Calculated properties

VP4O12 (C2/m) / r2SCAN+U / V/N: 16 A^3/atom
AgHf2Sc2 (I4/mmm) / r²SCAN / number of electrons per f.u. not assigned to any atom: 0.10
Ca2Pd3Ga5 (Ibam) / r²SCAN / average QTAIM atomic volume of Ca: 13.9 Å3 / average QTAIM atomic volume of Pd: 22.4 Å3 / average QTAIM atomic volume of Ga: 18.4 Å3
Zn2IrZr3 (P-3m1) / r²SCAN / Fermi-level DOS projected onto Zr 4d orbitals (per eV per Zr atom): 0.86 / Fermi-level DOS projected onto Ir 5d orbitals (per eV per Ir atom): 0.77 / Fermi-level DOS projected onto Zn 3d orbitals (per eV per Zn atom): 0.009
Ca4Si2O7F2 (P21/c), O self-interstitial (O_i), in the growth that favours it most / r2SCAN with HSE06 band edges / formation energy for EF in the middle of the band gap: 1.47 eV
ZnFe6Ge (P-6m2) / r²SCAN / width of the hyperbolic region: 0.00 eV / mean interband ε″ (800–2500 nm): 39
ZnMgPo2 (I-42d) / r2SCAN+rVV10 shifted to the HSE06 gap / refractive index in the long-wavelength limit: 2.84 / high-frequency dielectric constant: 8.04 / optical constant n at 589 nm: 3.17 / Δn (long-wavelength limit): 0.012 / double refraction for 589 nm light: 0.014 / photon energy hν at the 1 per micron onset of direct absorption: 1.25 eV
Al5MnNb2 (P-4m2), double counting: fixed, bands: r2scan, kelvin: 600 / r2SCAN+DMFT at 600 K with a fixed double counting, paramagnetic / gap in the paramagnetic DMFT spectral function: 0.0 eV / largest long-lived local moment along one axis in paramagnetic DMFT: 2.80 μ_B / maximum instantaneous local moment along a single axis (DMFT): 3.15 μ_B
CaSeO4 (I41/a) / HSE / computed E_gap: 5.8 eV
Cu2CaO4 (I41/a), (1 1 0) facet, top layer half a layer of Ca, then O, from the bulk band edges / r²SCAN / surface electron affinity χ: 4.9 eV
TlK3Br4 (I4/mmm) / r2SCAN+rVV10 / computed Eg^dir: 3.57 eV / computed band gap including spin-orbit coupling: 2.99 eV
Ag3PoF7 (Cm) / r²SCAN / conduction-band effective mass along a: 1.2 m_e / me* along b: 1.3 m_e
Al2GaB3N6 (P31m) / PET-MAD-S 1.6 (machine-learned potential) / incompressibility: 266 GPa
AgCu3Hf2 (P4mm) / r²SCAN / average QTAIM atomic volume of Hf: 14.6 Å3 / average QTAIM atomic volume of Cu: 15.4 Å3 / average QTAIM atomic volume of Ag: 19.2 Å3
α-quartz SiO2 (P3221), P on Si's site next to a vacancy of O / r²SCAN / trap level Et − Ev (0/+1): 4.57 eV
In6PtY (P4/mmm) / r²SCAN / computed band gap including spin-orbit coupling: 0.00 eV